Within DFT (r2SCAN), Sr2AsBr (I41/amd) is found to have a formation enthalpy of -1.89 eV per atom.

Within DFT (r2SCAN), TiCoIn (Cmcm) is found to have a T_N of 218 K, a mean-field transition temperature T_MF of 366 K, an asymptotic Curie temperature of 252 K, a spin wave (SW) bandwidth W_SW of 324 meV and a highest magnon speed of 50 km/s.